1. rhombohedral thallium iron oxide TlFeO₂ [R32, rhombohedral], transition: Néel: r2SCAN fit to orders Curie-Weiss temperature by the fit to orders -1957 K, magnon bandwidth by the fit to orders 181 meV, magnon speed by the fit to orders 63.2 km/s